DFT results

tetragonal ScHf3Pt12 (space group P4/mmm)
functional: DFT (r2SCAN)
mean atomic volume: 16.0 A^3/atom

orthorhombic Gd2Ni2Cu (space group Immm)
functional: DFT (r2SCAN)
average QTAIM charge of Gd: 1.29 e
average QTAIM charge of Ni: -0.96 e
average QTAIM charge of Cu: -0.65 e

rhombohedral Cd2NiO2(OH)2 (space group R-3m)
functional: hybrid DFT (HSE06)
site magnetic moment (max.): 1.72 Bohr magnetons
magnetization: 0.00 T

tetragonal CeMg5Ru2 (space group P42/ncm), Ru-99 Moessbauer spectrometry
functional: DFT (r2SCAN)
δIS (Ru, rel. to Ru metal): -0.45 mm/s
eQV_zz(Ru): 1.37 mm/s
Ru-site Vzz: 17.7 ×10²¹ V/m²
η of the EFG at Ru: 0.42

monoclinic SnPt2Se6 (space group C2/m)
functional: r2SCAN+rVV10
hole conductivity effective mass (directional harmonic mean): 0.490 m_0
GH: 24.15 GPa
Young's modulus (Voigt–Reuss–Hill average): 60.73 GPa
Poisson's ratio (Voigt–Reuss–Hill average): 0.257

sapphire (alumina), (F_O + Ge_Al) complex
functional: PBE0
binding energy of the complex (F_O^• + Ge_Al^• → (F_O–Ge_Al)^••, > 0 is attractive): -0.63 eV
binding energy of the complex (F_O^• + Ge_Al′ → (F_O–Ge_Al)^×, > 0 is attractive): 1.37 eV

rhombohedral Mn4Co11Ga5 (space group R-3m)
functional: DFT (r2SCAN)
n(Ga 4p) per atom summed over filled states: 2.8
centre of gravity of the occupied Ga 4p states with respect to the Fermi energy: -3.83 eV

CsCl-type PdIn
functional: DFT (r2SCAN)
absorptive part of the interband relative permittivity at 3 eV: 8.7
absorptive part of the interband relative permittivity at 5 eV: 6.8

hexagonal FeGa2Al6 (space group P-62m)
functional: mBEEF
mean atomic volume: 15.5 A^3/atom

orthorhombic LuBiO3 (space group Pnma), Ni_Lu center
functional: r2SCAN with HSE06 band edges
(+/0) donor level above the valence band: 0.41 eV
(+/0) donor level below the conduction band: 3.55 eV
(0/-) acceptor level above the valence band: 0.61 eV
(0/-) acceptor level below the conduction band: 3.35 eV
(-/3-) transition level above the valence band: 2.95 eV
(-/3-) transition level below the conduction band: 1.01 eV

trigonal SrGaGeH (space group P3m1)
functional: DFT (r2SCAN)
average ħω_LO: 40 meV

tetragonal Cu2ZnSiTe4(110)/tetragonal BaTiO3(100) interface
functional: r2SCAN+rVV10
interfacial work of separation: 0.53 J m-2
shortest interfacial contact distance: 1.92 Å
interface dipole barrier: 0.46 eV

monoclinic Ta3Nb2Ru (space group C2/m)
functional: DFT (r2SCAN)
mean atomic volume: 17.2 A^3/atom

Sr2ScMoO6 (space group C2/m)
functional: r2SCAN+U
hole eff. mass (b direction): 3.3 m_0
effective mass of holes at 2° to the c-axis: 5.0 m_0

tetragonal CaMgO2 (calcium magnesium oxide) (space group P4/nmm)
functional: DFT (r2SCAN)
calculated lowest direct band-gap energy E_dir: 3.776 eV

cubic SrTiO3(110) on a rhombohedral RbTbS2(0001) substrate
functional: r2SCAN+rVV10 with HSE06 band edges
remark: 4f levels left out
valence band lineup (SrTiO3 measured from RbTbS2): -2.88 eV
conduction band lineup (SrTiO3 measured from RbTbS2): -2.67 eV

monoclinic Sr2TiSnO6 (space group C2/m)
functional: DFT (r2SCAN)
highest polar longitudinal optical phonon frequency: 762 cm-1

rhombohedral Sc2MgO (space group R-3m)
functional: DFT (r2SCAN)
Sc-site Vzz: 2.04 ×10²¹ V/m²
η of the EFG at Sc: 0.00
abs(CQ) for Sc: 10.9 MHz
highest zero-field quadrupole resonance frequency of the Sc nuclei: 2.33 MHz
Mg-site Vzz: -2.02 ×10²¹ V/m²
η of the EFG at Mg: 0.00

SrNiGa3 (space group Cmcm)
functional: DFT (r2SCAN)
mean atomic volume: 18.9 A^3/atom

orthorhombic Cu2CaGeTe4 (space group Aem2)
functional: DFT-PBEsol
mean atomic volume: 27.8 A^3/atom

tetragonal ordered Mg0.5Zn0.5Se (space group P-4m2), Se_Zn center
functional: hybrid DFT (HSE06)
remark: further charges may be stable
(2+/+) double donor level above the valence band: 0.41 eV
(2+/+) double donor level below the conduction band: 2.53 eV
(+/0) donor level above the valence band: 0.76 eV
(+/0) donor level below the conduction band: 2.18 eV
(0/2-) transition level above the valence band: 1.97 eV
(0/2-) transition level below the conduction band: 0.97 eV

trigonal AcFePoO6 (space group P-31c)
functional: r2SCAN+U
distance to the convex hull: 17 meV atom⁻¹
volumetric mass density: 7.23 g cm⁻³
DFT+SOC formation energy: -1.880 eV atom⁻¹

SiTe2 (space group P21/c)
functional: r2SCAN+rVV10
electron effective mass: 0.69 m_0

orthorhombic CrP2N5 (space group Pbam)
functional: r2SCAN+rVV10
formation enthalpy: -0.39 eV atom⁻¹

hexagonal Zr2Fe17 (space group P63/mmc)
functional: DFT (r2SCAN)
rigidity modulus: 73 GPa
E-modulus: 190 GPa

rhombohedral La3PdPt2 (space group R-3c)
functional: DFT (r2SCAN)
unscreened free-carrier plasma energy ħω_p: 3.91 eV
smallest principal value of unscreened ħω_p: 3.34 eV
lowest plasmon frequency: 10.00 eV
−ε′/ε″ (633 nm): 0.30
solar absorptance of an opaque sample: 45 %
T_vis of a 10 nm film: 44 %

tetragonal Ti2Ni2Ag (space group P4/mbm)
functional: DFT (r2SCAN)
avg. Bader vol. (Ti): 10.1 Å3
avg. Bader vol. (Ni): 15.7 Å3
avg. Bader vol. (Ag): 19.0 Å3

orthorhombic GaAlSe3 (space group Cmc21)
functional: r2SCAN+rVV10
mean atomic volume: 22.9 A^3/atom

rhombohedral Ba7In(BO3)6 (space group R-3)
functional: DFT (r2SCAN)
ρλ along the worst axis: 494 ×10⁻¹⁶ Ω m²
current spin polarisation P: -100 %

Fd-3m PrMg2(110) on Ia-3 In2O3(110)
functional: r2SCAN+rVV10 with HSE06 band edges
remark: this method failed a lab check: a barrier's change between two metals on one substrate; 4f levels left out
barrier height ΦBn: -0.53 eV
barrier height ΦBp: 3.13 eV

tetragonal SrAu5Zn (space group I-4m2)
functional: DFT (r2SCAN)
shortest Au–Zn bond length: 2.66 Å
shortest Au–Au bond length: 2.81 Å
shortest Sr–Au bond length: 3.10 Å

orthorhombic Zr2Au3Al5 (space group Cmc21)
functional: DFT (r2SCAN)
formation enthalpy: -0.59 eV atom⁻¹